Computed values

Zr2PN [P63/mmc]; phonons alone in PBEsol, at 300 K; electronic mean free path ℓ at T = 300 K: 21.7 nm
zirconium ditelluride [P-3m1], 2D sheet, 1-layer; DFT (LDA); cleavage energy: 0.31 J/m²